Computed values

compound  symmetry  functional  result
tetragonal TiTaIn<sub>2</sub>  P4/mmm, tetragonal  r2SCAN meta-GGA  size of the Ta NMR quadrupolar coupling C<sub>Q</sub> 1546 MHz; highest ν<sub>NQR</sub>(Ta) 331 MHz; principal EFG component V<sub>zz</sub> at the In site -13.2 ×10²¹ V/m²; In quadrupolar asymmetry parameter η<sub>Q</sub> 0.00; size of the In NMR quadrupolar coupling C<sub>Q</sub> 247 MHz; highest ν<sub>NQR</sub>(In) 41.2 MHz
defect chalcopyrite zinc indium telluride  -  HSE06 with spin–orbit coupling  intrinsic σ/τ along the a axis at 900 K 0.00060 ×10¹⁸ per Ω m s; intrinsic c-axis conductivity per unit relaxation time (σ<sub>c</sub>/τ) at T = 900 K 0.00042 ×10¹⁸ per Ω m s